formula, symmetry, functional, energy offset between the first and second valence bands [eV]
cubic Ba2 O6 Os1, Fm3̄m, DFT (r2SCAN), 0.00
tetragonal Cu1 Li1 Te1, P4/nmm, DFT (r2SCAN), 0.00
Rb2MgHf2O6, R-3, DFT (r2SCAN), 0.00
monoclinic As1 Li1 Se2, Cc, DFT (r2SCAN), 0.12